Simulation summary

PBEsol, for the best-conducting or the mean polarisation predicts that Y4PtTe3 [Pm-3m] (wavelength: 633, thickness: 10) has an energy of the lowest plasmon for the best-conducting or the mean polarisation of 15.39 eV. r2SCAN+rVV10, for the best-conducting or the mean polarisation predicts that CaTh$_{2}$S$_{3}$ [#139] has an energy of the lowest plasmon for the best-conducting or the mean polarisation of 2.56 eV. r2SCAN+rVV10, for the best-conducting or the mean polarisation predicts that NaTh$_{2}$Se$_{6}$ [#25] (remark: above a zero of ε1 at 2.54 eV that is too damped to count) has an energy of the lowest plasmon for the best-conducting or the mean polarisation of 15.56 eV. r2SCAN, for the best-conducting or the mean polarisation gives Nb$_{5}$Sb$_{4}$ [#87] an energy of the lowest plasmon for the best-conducting or the mean polarisation of 18.82 eV. r2SCAN+rVV10, for the best-conducting or the mean polarisation predicts that WOCl2 [C2/m] (wavelength: 760, thickness: 10) has an energy of the lowest plasmon for the best-conducting or the mean polarisation of 2.72 eV and a photon energy at which transitions between bands give an ε2 of 1 for the best-conducting or the mean polarisation of 3.76 eV. r2SCAN, for the best-conducting or the mean polarisation predicts that YScCo4Si4 [P4/mmm] (remark: above a zero of ε1 at 1.95 eV that is too damped to count) has an energy of the lowest plasmon for the best-conducting or the mean polarisation of 18.87 eV. r2SCAN+rVV10, for the best-conducting or the mean polarisation gives RbRh$_{2}$As$_{2}$ [#139] an energy of the lowest plasmon for the best-conducting or the mean polarisation of 14.11 eV. r2SCAN, for the best-conducting or the mean polarisation predicts that LiMg$_{2}$Au [#225] has an energy of the lowest plasmon for the best-conducting or the mean polarisation of 2.59 eV. PBEsol, for the best-conducting or the mean polarisation predicts that Ba2PtCuP2 [Pmm2] (wavelength: 633, thickness: 10) has an energy of the lowest plasmon for the best-conducting or the mean polarisation of 11.73 eV and a photon energy at which transitions between bands give an ε2 of 1 for the best-conducting or the mean polarisation of 0.45 eV. r2SCAN, for the best-conducting or the mean polarisation predicts that ThNi2Si2 [I4/mmm] (remark: above a zero of ε1 at 1.31 eV that is too damped to count) has an energy of the lowest plasmon for the best-conducting or the mean polarisation of 16.62 eV. r2SCAN, for the best-conducting or the mean polarisation gives TaC (tantalum carbide) [#194] (remark: above a zero of ε1 at 1.25 eV that is too damped to count) an energy of the lowest plasmon for the best-conducting or the mean polarisation of 23.73 eV. r2SCAN, for the best-conducting or the mean polarisation predicts that Cu5Al4Si [C2/m] has an energy of the lowest plasmon for the best-conducting or the mean polarisation of 16.49 eV.